Q: What does HSEsol give for Cs₂PdBr₂Cl₃ in P4/mmm?
A: The unit-cell volume is 546.7 Å³ and the number of atoms in the cell is 16.

Task: estimate the r2SCAN result for EuSO4 in Pnma.
Answer: unit-cell volume (24 atoms) 307.4 Å³

Q: What does r2SCAN give for NbIrGe in Pnma?
A: The unit-cell volume (12 atoms) is 187.0 Å³.

Q: What does HSEsol give for TiMo2B4 in Immm?
A: The unit-cell volume (Z = 2) is 129.4 Å³.